Within r2SCAN+rVV10, LiGaO2 (Pnma) is found to have a total spin moment per formula unit of 0.00 μB.
Within DFT-PBEsol, Ni3InSnSe2 (R-3m) is found to have a magnetic moment per formula unit of 0.00 μB.
Within r2SCAN+rVV10, orthorhombic NaBO2 (Cmc2_1) is found to have a magnetic moment of 0.00 μB per formula unit.
Within r2SCAN+U, CdCrF6 (R-3) is found to have a total spin moment of 2.0 μB per formula unit.
Within WC, tetragonal intermetallic TiMnAu6 (P4/mmm) (remark: another spin order may be lower) is found to have a magnetic moment per formula unit of 5.80 μB.
cubic BiNi6PO12 (F-43m) was studied in DFT-r2SCAN (remark: another spin order may be lower), where its total magnetic moment equals 10.0 μB per formula unit.
Within DFT-r2SCAN, tetragonal holmium thorium arsenide HoTh2As3 (I4/mmm) (remark: 4f moments left out) is found to have a magnetic moment of 0.00 μB per formula unit.
Within TM, trigonal intermetallic RuRhCo (P3m1) (remark: another spin order may be lower) is found to have a total spin moment of 1.98 μB per formula unit.
Within r2SCAN+U, triclinic Mg3V4(PO4)6 (P-1) is found to have a magnetic moment of 0.00 μB/formula unit.
Within DFT-r2SCAN, triclinic Mn3Se2S2 (P-1) is found to have a total spin moment per formula unit of 0.00 μB.
rhombohedral cesium rhenium chloride CsReCl6 (R-3) was studied in DFT-PBEsol, where its magnetic moment per formula unit equals 2.0 μB.
Within BEEF-vdW, tetragonal intermetallic VCrPt6 (P4/mmm) is found to have a net moment of 3.92 μB/formula unit.
1T-TiTe2 (P-3m1) was studied in r2SCAN+rVV10, where its total spin moment per formula unit equals 0.00 μB.
Ba2OsAlO6 (Fm-3m) was studied in DFT-HSE06 (remark: not the ground state), where its net magnetisation per formula unit equals 3.00 μ_B.
Ca3Zr2Ta2N8 (C2/m) was studied in DFT-r2SCAN, where its net magnetic moment equals 0.00 μB per formula unit.
orthorhombic calcium chromium protactinium oxide CaCrPa2O8 (Cmmm) was studied in DFT-r2SCAN, where its total magnetic moment equals 0.00 μB per formula unit.
Within rev-vdW-DF2, rhombohedral thallium terbium selenide TlTbSe2 (R-3m) (remark: 4f moments left out) is found to have a magnetic moment per formula unit of 0.00 μB.
Within HSE06+D3, rhombohedral Si4BiAsH4 (R3m) is found to have a total spin moment per formula unit of 0.00 μB.
Within r2SCAN+rVV10, monoclinic intermetallic BaAc3Au4 (Pm) is found to have a total spin moment of 0.00 μB/formula unit.
Within DFT-r2SCAN, SrMn5As3 (Cmcm) is found to have a total spin moment of 0.00 μB per formula unit.
triclinic cadmium ruthenium oxide CdRuO4 (P-1) was studied in DFT-r2SCAN, where its net moment equals 0.00 μB/formula unit.
orthorhombic cesium indium oxide CsInO (Fmmm) was studied in DFT-r2SCAN, where its total spin moment per formula unit equals 0.00 μB.
monoclinic cesium tin telluride Cs3SnTe3 (C2/c) was studied in HSEsol, where its total spin moment equals 0.00 μB/formula unit.
C6H4P4N2F8 (P-1) was studied in r2SCAN+D4, where its net moment equals 0.00 μB/formula unit.
hexagonal intermetallic YbPdTl (P-62m) was studied in DFT-r2SCAN, where its magnetic moment equals 0.00 μB/formula unit.
monoclinic Sb2Se3 (P2_1/c) was studied in HSE06+D3, where its net moment per formula unit equals 0.00 μB.
monoclinic Fe3Se4S2 (Pm) was studied in DFT-r2SCAN, where its total magnetic moment equals 0.00 μB/formula unit.
B2 CoAl (Pm-3m) was studied in AM05, where its magnetic moment equals 0.00 μB per formula unit.
Within r2SCAN+rVV10, tetragonal potassium europium silver telluride KEuAg2Te4 (P4mm) is found to have a net magnetic moment of 6.84 μB per formula unit.
tetragonal Li2NbNi9Cu2Sb4 (I4/mmm) was studied in DFT-r2SCAN, where its magnetic moment equals 0.00 μB per formula unit.
monoclinic barium nickel gallium oxide BaNi2Ga2O7 (C2/c) was studied in DFT-r2SCAN, where its net moment equals 0.00 μB/formula unit.
cubic KPF6 (Fm-3m) was studied in r2SCAN0, where its total spin moment equals 0.00 μB/formula unit.